Calculated properties

crystal  space group  functional  result
MgSiN2  P-6m2  r2SCAN  unit cell volume (4 atoms) 38.95 Å³
trigonal Nb7W6O30  P3  vdW-DF3-opt1  volume of the unit cell 559.5 Å³; number of atoms in the cell 43
Li2BaMg2Ge2  R-3m  r²SCAN+rVV10  conventional cell volume (hexagonal axes, 21 atoms) 474.2 Å³; volume per atom 22.58 Å³
orthorhombic Zn7SSe6  Imm2  PBEsol  volume of the conventional unit cell (Z = 2) 614.4 Å³
tetragonal In3IrAu2  P4/mmm  vdW-DF-cx  unit cell volume (6 atoms) 112.7 Å³
La2GeI2  P-3m1  r2SCAN  unit-cell volume (5 atoms) 196.6 Å³; volume per atom 39.32 Å³
rhombohedral K12Hg2BiTe5  R-3m  r²SCAN+rVV10  unit cell volume (hexagonal axes) 5149 Å³; number of atoms in the cell 120; volume per atom 42.91 Å³
tetragonal BaSc2AgZn  I4mm  HSE06  unit cell volume 278.0 Å³; number of formula units Z 2; volume per atom 27.80 Å³
trigonal Ru3SiP  P3m1  r2SCAN  volume of the conventional unit cell (Z = 1) 69.25 Å³
cubic CoSe2  Pa-3  r2SCAN  unit cell volume 203.9 Å³; number of atoms in the cell 12
monoclinic Bi2Sb  C2/m  PBEsol  conventional cell volume 395.3 Å³; number of atoms in the cell 12; volume per atom 32.94 Å³
tetragonal ScTiGe  P4/nmm  r2SCAN  volume of the unit cell 111.6 Å³; number of atoms in the cell 6
AuAgCl6  P312  PBEsol  conventional cell volume 181.3 Å³; number of formula units Z 1
Heusler Co2VGa  -  r2SCAN  cell volume 187.0 Å³; number of formula units Z 4
orthorhombic Ge2ZrSiO6  Pmm2  PBEsol  volume of the unit cell (Z = 1) 121.4 Å³; volume per atom 12.14 Å³
rhombohedral PtAuIn4  R-3m  PBE  volume of the conventional unit cell (hexagonal axes) 427.8 Å³; number of atoms in the cell 18
TaCu5  P6322  EAM (force field)  conventional cell volume 147.9 Å³; number of formula units Z 2; volume per atom 12.32 Å³
orthorhombic TiSn2GeO8  Cmm2  PBE  cell volume V (Z = 2) 274.4 Å³
CaCl2-type CaBr2  Pnnm  PBEsol  volume of the unit cell 191.4 Å³; number of atoms in the cell 6
monoclinic AgCd2AlSe2S2  Cm  r²SCAN+rVV10  volume of the conventional unit cell (16 atoms) 391.8 Å³
triclinic CsRe3O6F10  P-1  r2SCAN  unit cell volume 672.8 Å³; number of atoms in the cell 40
BaHfS3  C2/m  r²SCAN+rVV10  unit-cell volume (Z = 4) 504.0 Å³
tetragonal Ti3Ag  P4/mmm  PBEsol  volume of the conventional unit cell (4 atoms) 66.12 Å³
orthorhombic VRhPd2  Cmcm  r2SCAN  unit cell volume (Z = 4) 225.0 Å³